Simulation summary

* Th2AuN2 (space group I4/mmm): r2SCAN meta-GGA formation enthalpy -1.59 eV per atom
* InSb2Se4Br (space group R3m): r2SCAN+rVV10 formation enthalpy -0.47 eV per atom
* Bi2CaO6 (space group P-31m): r2SCAN+rVV10 formation enthalpy -1.54 eV per atom
* GaLu3O6 (space group Cmc2_1): DFT (PBE) formation enthalpy -3.09 eV per atom
* La3Li3Sb4 (space group I-43d): r2SCAN+rVV10 formation enthalpy -1.05 eV per atom
* GaBP2 (space group P-4m2): DFT (PBEsol) formation enthalpy -0.20 eV per atom
* Ta2VWC2 (space group P3m1): MACE-MPA-0 (machine-learned potential) formation enthalpy -0.46 eV per atom
* Cu2CsI3 (space group Cmcm): r2SCAN meta-GGA formation enthalpy -0.74 eV per atom
* Ba2BiTaO6 (space group R-3): DFT (PBEsol) formation enthalpy -2.61 eV per atom
* CdBaSbAs (space group Imm2): r2SCAN meta-GGA formation enthalpy -0.83 eV per atom
* SrGeO3 (space group P63/mmc): r2SCAN meta-GGA formation enthalpy -2.42 eV per atom
* Ca4Au5Ge3 (space group Cm): r2SCAN meta-GGA formation enthalpy -0.78 eV per atom
* AlRu2Mo (space group Fm-3m): r2SCAN meta-GGA formation enthalpy -0.35 eV per atom
* RbF2 (space group I4/mmm): r2SCAN+rVV10 formation enthalpy -2.09 eV per atom
* NaTlS2 (space group R-3m): r2SCAN meta-GGA formation enthalpy -0.69 eV per atom
* CuZnInF6 (space group R3): r2SCAN meta-GGA formation enthalpy -2.30 eV per atom